Computed values

| Formula | Space group | Functional | Result |
|---|---|---|---|
| YNb | Pm-3m | DFT (r2SCAN) | unit cell volume 47.23 Å³; number of formula units Z 1 |
| Si2STeSe2 | #8 | PET-OMAD-S+D3(BJ) (machine-learned potential) | volume of the unit cell (12 atoms) 307.6 Å³ |
| CsK2Br3 | #63 | r2SCAN+rVV10 | cell volume (Z = 4) 1157 Å³ |
| ZnBiBr | #63 | HSE06+D3(BJ) | volume of the unit cell (Z = 4) 359.1 Å³; volume per atom 29.92 Å³ |
| Nb5S8 | P63/mmc | DFT (r2SCAN) | conventional cell volume (26 atoms) 489.8 Å³ |
| Na5Ti2Cl12 | #147 | r2SCAN+rVV10 | unit cell volume (Z = 1) 464.6 Å³ |
| Fe5F14 | #2 | r2SCAN+U | volume of the unit cell 239.0 Å³; number of formula units Z 1 |
| Nb13In3 | #38 | DFT (r2SCAN) | unit cell volume 598.4 Å³; number of formula units Z 2 |